Computed values

According to r2SCAN, a CeMgGa(10-10) slab (space group No. 189) (top layer Ce, then Ga) has an isotropic surface stress f (tensile positive) of 0.8 N/m.
At the r2SCAN+rVV10 level, NaIn2PaSe4 (space group P2/m) shows an electron effective mass m_e* at 2° to [101] of 2.4 m₀, an electron effective mass along [010] of 4.0 m₀ and an electron effective mass m_e* at 9° to [10−1] of 19 m₀.
According to PET-OMAD-S (machine-learned potential), delta′-Ti2N (space group I41/amd) (-3% biaxial strain in the (100) plane, other dimensions held) has a wavenumber of the lowest-lying optical phonon at the Brillouin zone centre (negative if imaginary) of 231.9 cm⁻¹.
At the r2SCAN+rVV10 level, C6H6Cl2N2Pt (space group P21/c) shows a first-neighbor distance r(N–H) of 1.03 Å, a first-neighbor distance r(C–H) of 1.08 Å, a first-neighbor distance r(C–N) of 1.29 Å, a first-neighbor distance r(Pt–N) of 1.96 Å, a first-neighbor distance r(H–Cl) of 2.22 Å and a first-neighbor distance r(Pt–Cl) of 2.29 Å.
According to PBEsol, CdZn5S3Se3 (space group No. 156) has a wavenumber of the lowest-lying optical phonon at the Brillouin zone centre (negative if imaginary) of 31.29 cm⁻¹.
At the LDA level, MoPt2Se6 (space group No. 12) (remark: doubtful: it includes the strain energy of another functional's geometry) shows a formation enthalpy of -0.23 eV/atom.
According to r2SCAN, MgMo2Ir3 (space group P4/mmm) has an imaginary part of the interband dielectric function at 3 eV of 24 and an imaginary part of the interband dielectric function at 5 eV of 12.
At the r2SCAN level, a CaCu5-type YCu5(0001) slab (top layer YCu2, then 3 Cu) shows a work function Φ of 4.09 eV.
According to r2SCAN with HSE06 band edges, a V_Na center in Na14Cd2O9 (space group No. 147) (Wyckoff position 2c at (0, 0, 0.25), growth conditions giving the defect its lowest formation energy) (remark: further charges may be stable) has a ΔH_f (E_F = E_VBM + E_g/2) of 0.77 eV.
According to PBEsol, Zr2CrTi2Mn (space group No. 63) has an incompressibility of 145 GPa.
According to r2SCAN with HSE06 band edges, a Si_i center in α-magnesium orthosilicate (at the allowed chemical potentials that minimize its formation energy) (remark: further charges may be stable) has a formation energy in the +4 charge state with the Fermi level at the valence band maximum of -8.49 eV, a formation energy in the +3 charge state with the Fermi level at the valence band maximum of -5.49 eV, a formation energy in the +2 charge state with the Fermi level at the valence band maximum of -2.40 eV, a formation energy in the +1 charge state with the Fermi level at the valence band maximum of 2.38 eV and a formation energy in the 0 charge state with the Fermi level at the valence band maximum of 7.38 eV.
At the r2SCAN level, MnCrVSe4 (space group No. 8) shows a single-crystal elastic constant C46 of 1.8 GPa.
At the r2SCAN level, Pt3Si (space group C2/m) (at 300 K) shows a cubic force at classical thermal amplitudes (% of harmonic) of 20, a percent of heat-carrying phonon scattering due to four-phonon processes of 7 and a 100 × κ_C/(κ_P + κ_C) of 7.
At the r2SCAN+U shifted to the HSE06 gap level, cuprous chromite (CuCrO2) (space group No. 12) shows a photon energy at which the direct absorption coefficient reaches 1 μm⁻¹ of 3.69 eV, a calculated onset energy in excess of the band gap E_g of 0.43 eV, a photon energy at which the direct absorption coefficient reaches 10 μm⁻¹ of 3.88 eV, a coefficient of direct absorption for 589 nm light of 0.00 per μm and a maximum theoretical PV efficiency for a 0.5-micrometer-thick absorber (direct absorption only) of 0.7 %.
At the r2SCAN+rVV10 level, Cs3BP2 (space group No. 15) shows an rms vibrational amplitude of cesium along a single axis at T = 298 K of 0.175 Å, an rms vibrational amplitude of boron along a single axis at T = 298 K of 0.141 Å and an rms vibrational amplitude of phosphorus along a single axis at T = 298 K of 0.167 Å.
According to r2SCAN, Ta3CdP2S2 (space group No. 189) has a density ρ of 8.93 g cm⁻³, a decomposition energy ΔE_d (compound minus competing phases) of 11 meV atom⁻¹, a crystal binding energy relative to isolated atoms of 5.69 eV/atom and a N(E_F) of 0.23 per eV per atom.